DFT results

At the r²SCAN+SOC level, free holes in double perovskite LiO6ReSr2 (space group I4/m, tetragonal) shows a Seebeck coefficient at 900 K (doping 1e+18 per cm³) of 879 μV/K, a Seebeck coefficient at 900 K (doping 1e+19 per cm³) of 681 μV/K, a Seebeck coefficient at 900 K (doping 1e+20 per cm³) of 483 μV/K and a Seebeck coefficient at 900 K (doping 1e+21 per cm³) of 285 μV/K.